Computed values

[r²SCAN] Cu₂HgSnTeS₃ [Cm], 119Sn Mössbauer spectrum: isomer shift against CaSnO3 or SnO2 (Sn) = 1.81 mm/s, quadrupole splitting (Sn) = 0.26 mm/s, field gradient Vzz (Sn) = -3.00 ×10²¹ V/m², field gradient's asymmetry (Sn) = 0.46
[r²SCAN+U+rVV10] Cs2CuHgBr6 [I4/mmm]: mean Bader charge (Cs) = 0.86 e, mean Bader charge (Cu) = 0.78 e, mean Bader charge (Hg) = 0.71 e, mean Bader charge (Br) = -0.54 e
[r²SCAN+rVV10 with HSE06 band edges] MgAl₂Se₄/MoTe₂ heterobilayer (remark: this method failed a lab check: barrier for holes): hole barrier from the lower sheet into the upper = 0.309 eV
[r²SCAN] SrCaO₄ [C2/m] (remark: doubtful: it relaxed to a cell whose proportions differ from the given one's by over 8%): volume = 13.7 Å³ per atom
[r²SCAN shifted to the HSE06 gap] Ag3B5O9 [P212121]: refractive index at 589 nm (along a) = 1.87, refractive index at 589 nm (along b) = 1.87, refractive index at 589 nm (along c) = 1.91
[HSE06] TaC₁₀N₂H₁₀Cl₄ [C2/m]: calculated least direct gap = 1.50 eV
[GGA-PBEsol] LiCu₁₂Al₁₆ [I4̄3m]: net magnetic moment = 0.00 μB per atom
[r²SCAN] barium magnesium tetrafluoride (BaMgF₄) [Cmcm]: formation energy = -4.04 eV per atom
[r²SCAN+D4] Al3S4 [C2/m]: formation energy = -1.10 eV per atom
[r²SCAN] Ti₂PtGa [P4/mmm]: sizes of spin moments (with spin-orbit coupling, Ti) = 0.67 μB
[r²SCAN] MgRh2ZnGa2 [P-3m1]: volume = 14.4 Å³ per atom
[r²SCAN] Zr₂TiNi [P4mm]: reflectance (450 nm) = 52 %, reflectance (550 nm) = 61 %, reflectance (633 nm) = 66 %, reflectance (650 nm) = 66 %
[PBE0] monoclinic hafnium dioxide [P2₁/c], C_O-F_O complex (remark: C_O–F_O(+7) has rearranged away from the named sites; C_O–F_O(+7) may not be converged; C_O–F_O(+5) may not be converged): transition level above valence band (+7/+5) = 2.32 eV
[G0W0 with spin-orbit coupling] Ag₂MgSiTe₄ [I4̄2m]: calculated band gap = 1.45 eV
[r²SCAN] Cu2ZrTe2S [C2/m]: elastic constant (C11) = 85.6 GPa, elastic constant (C12) = 28.3 GPa, elastic constant (C13) = 23.8 GPa, elastic constant (C22) = 91.1 GPa, elastic constant (C23) = 23.6 GPa, elastic constant (C33) = 53.9 GPa
[r²SCAN] Na3MnNp3S8 [R-3m]: volume = 24.0 Å³ per atom
[LDA] Pd5Hg [Cmmm]: formation energy = -0.11 eV per atom
[r²SCAN+rVV10] ScS(100) (Fm3̄m)/MoB(001) (I4₁/amd): work of separation = 1.83 J/m², shortest distance across = 2.34 Å, contact potential = -1.91 eV
[optB88-vdW] YMgLa₂ [Fm3̄m]: lowest optical phonon at the zone centre (negative if imaginary) = 87.53 cm⁻¹
[PET-MAD-S 1.6+D3(BJ) (machine-learned potential)] C4H6Cl10Sn4 [P-1]: shear modulus (Hill average) = 4.15 GPa, Young's modulus (Hill average) = 10.67 GPa, Poisson's ratio (Hill average) = 0.286
[GGA-PBEsol] RuPtAl₂ [Pmmm], P4/mmm-type order, 33% pairs of dissimilar atoms: volume = 13.6 Å³ per atom
[r²SCAN] CaGa₅ [Immm]: electrons per atom (filled shells, Ga 4s) = 1.2, band centre from the Fermi level (filled shells, Ga 4s) = -6.03 eV, electrons per atom (filled shells, Ga 4p) = 2.1, band centre from the Fermi level (filled shells, Ga 4p) = -3.59 eV
[HSE06] Cs₂NaFeBr₆ [I4/mmm], Ra_Cs center, sublattice concentration 1/6 (remark: not the ground state): net spin moment of the cell = 14 μB, largest spin moment on one atom = 4.036 μB
[r²SCAN+rVV10] ZrGeTeSe3 [Cmc21]: electron mass (along a) = 0.33 m_e, electron mass (along c) = 0.44 m_e, electron mass (along b) = 0.54 m_e